rhombohedral LAO, H-Ca pair (H_i–Ca_La); HSE06; defect magnetic moment μ in the q = +1 state: 1 Bohr magnetons; defect magnetic moment μ in the q = 0 state: 0 Bohr magnetons; defect magnetic moment μ in the q = -2 state: 0 Bohr magnetons